* monoclinic CsNaBa2Hg2Te2Se2F2 [Cm, no. 8]: r²SCAN+rVV10 total spin moment per formula unit 0.00 μB
* D022 NbPd3 [I4/mmm]: DFT (r2SCAN) total spin moment per formula unit 0.00 μB
* tetragonal Nb8W [I4/mmm, no. 139]: DFT (r2SCAN) total spin moment per formula unit 0.00 μB
* trigonal CaIrPtO6 [P312, no. 149]: r²SCAN+rVV10 (remark: another spin order may be lower) total spin moment per formula unit 3.00 μB
* orthorhombic TaWB [Cmcm, no. 63]: DFT (r2SCAN) total spin moment per formula unit 0.00 μB
* triclinic Co3Mn7O11 [P1, no. 1]: r²SCAN+U total spin moment per formula unit 2.00 μB
* monoclinic Hg3SO4 [C2/m, no. 12]: r²SCAN+D4 total spin moment per formula unit 0.00 μB
* monoclinic Cu2FeO2(BO3) [P21/c, no. 14]: r²SCAN+U total spin moment per formula unit 0.00 μB